Crystal; Space group; Method; 193 nm k value of the film; Index of refraction of the film at 193 nm; Thickness for OD 3 at 193 nm [nm]
Ba₂NiZn intermetallic; Amm2, orthorhombic; r2SCAN+rVV10, with independent particles; 1.18; 0.90; 95